{"compound": "zinc-blende CdS", "space_group": "F-43m", "method": "HSE06@PBE", "calculated band gap [eV]": 2.0, "observed": "band gap 2.4 eV (zincblende, 300 K, direct)"}
{"compound": "CdZrO3", "space_group": "R-3", "method": "HSE06", "calculated least direct gap [eV]": 5.03}
{"compound": "SnSi", "space_group": "Pmma", "system": "-2% (010) biaxial strain", "method": "GFN1-xTB (tight binding)", "energy relative to the unstrained cell [meV/atom]": 6.651, "mean in-plane stress, positive in tension [GPa]": -1.885}
{"compound": "B2NP", "space_group": "P-4m2", "system": "-0.5% (001) biaxial strain", "method": "MS2", "hole mass (harmonic mean over directions) [m_e]": 0.352}
{"compound": "NiPS", "space_group": "P41212", "method": "HSE06", "calculated least direct gap [eV]": 2.03}
{"compound": "Na5Br4Cl", "space_group": "R-3m", "method": "a fit to the RPA's screening (on r2SCAN's bands)", "inverse range of the screening [Å⁻¹]": 1.18}
{"compound": "Ni2Po2Br", "space_group": "R-3m", "method": "r2SCAN", "resistivity at 300 K [μΩ cm]": 27}
{"compound": "KAuTe", "space_group": "Cmcm", "system": "temperature: 600, doping: 20", "method": "scattering in proportion to the density of states in r2SCAN", "Seebeck coefficient with 10²⁰ electrons per cm³ at 600 K, with scattering in proportion to the density of states [μV/K]": -90, "Seebeck coefficient with 10²⁰ holes per cm³ at 600 K, with scattering in proportion to the density of states [μV/K]": 190}